## In2Mo3O12 (Pbcn)
DFT-r2SCAN results
remark: has imaginary modes
max. polar LO freq.: 1009 cm-1